Simulation summary

[r²SCAN] hexagonal ZrPd₂Be₃ (P6/mmm, No. 191): logarithmic average phonon frequency ω_log in r2SCAN = 18.2 meV, London magnetic penetration depth of the defect-free crystal from r2SCAN = 59 nm, intrinsic coherence length ξ_0 from r²SCAN = 10 nm, relative spread of the superconducting gap Δ_k across the Fermi surface in r2SCAN = 79 %, r2SCAN-calculated λ × mean-squared phonon energy = 702 meV²